DFT results

| Crystal | Symmetry | Theory | Result |
|---|---|---|---|
| Y3ScO6 | R-3 | MACE-MPA-0 (machine-learned potential) | cell volume (hexagonal axes, Z = 6) 869.7 Å³ |
| V4W5 | C2/m | r2SCAN | cell volume 264.7 Å³; number of formula units Z 2 |
| alpha-Cr2O3 | - | AM05 | cell volume (hexagonal axes, Z = 6) 278.4 Å³ |
| Sn2Ge7Si | Cm | PET-OMAD-S (machine-learned potential) | cell volume 491.8 Å³; number of formula units Z 2 |
| YFe3 | R-3m | rVV10 | cell volume (hexagonal axes, 36 atoms) 545.0 Å³ |
| Au4SnGeSb2 | P2/m | PBEsol | cell volume (8 atoms) 173.0 Å³ |
| CoF3 | R-3c | HSE06 | cell volume (hexagonal axes, 24 atoms) 311.8 Å³; volume per atom 12.99 Å³ |
| AgZn2InTe4 | I-42m | SevenNet-0 (machine-learned potential) | cell volume (Z = 2) 515.6 Å³; volume per atom 32.22 Å³ |
| beta-KFeSiO4 | - | r²SCAN+U+rVV10 | cell volume 211.4 Å³; number of atoms in the cell 14 |
| Cs2Se3 | Cmc21 | r²SCAN+rVV10 | cell volume (Z = 4) 740.6 Å³ |
| La3In2Ga | P-3m1 | r2SCAN | cell volume (Z = 1) 177.7 Å³; volume per atom 29.61 Å³ |
| ZrPtS2Se2 | P3m1 | rev-vdW-DF2 | cell volume (6 atoms) 134.1 Å³; volume per atom 22.35 Å³ |
| AgSbSe2 | R-3m | r2SCAN | cell volume (hexagonal axes, 12 atoms) 286.2 Å³ |
| Pb3Os2O8 | P2/m | HSE06 | cell volume (Z = 2) 431.6 Å³; volume per atom 16.60 Å³ |
| Cr5B3 | I4/mcm | RPBE | cell volume 298.9 Å³; number of atoms in the cell 32 |
| AgCu2PSe4 | I-42m | PET-MAD-S 1.6+D3(BJ) (machine-learned potential) | cell volume (16 atoms) 341.5 Å³ |
| Ag8In7WTe8Se8 | C2 | r²SCAN+rVV10 | cell volume 1928 Å³; number of formula units Z 2 |
| NbTi2SiC4 | P3m1 | AM05 | cell volume (Z = 1) 99.78 Å³ |
| CuMoO4 | Cmcm | PET-OMat-S (machine-learned potential) | cell volume 324.6 Å³; number of formula units Z 4 |
| TlCu4S3 | P4/mmm | r2SCAN | cell volume 140.0 Å³; number of atoms in the cell 8 |
| orthorhombic GeS | - | r²SCAN+D4 | cell volume 170.1 Å³; number of atoms in the cell 8 |
| TaOF3 | Cmcm | r²SCAN+rVV10 | cell volume 510.0 Å³; number of atoms in the cell 40 |
| AlIn2GaP3Sb | Pm | SevenNet-0 (machine-learned potential) | cell volume 205.3 Å³; number of formula units Z 1; volume per atom 25.67 Å³ |
| RbAl3Sn2As6 | I-4m2 | r²SCAN+rVV10 | cell volume 631.2 Å³; number of formula units Z 2 |